First-principles data

Task: estimate the r2SCAN result for Bi₂ZnO₄ in C2/m.
Answer: energy above hull 61 meV/atom, cohesive energy 3.81 eV/atom, density 8.62 g/cm³ and formation energy with spin-orbit coupling -1.205 eV/atom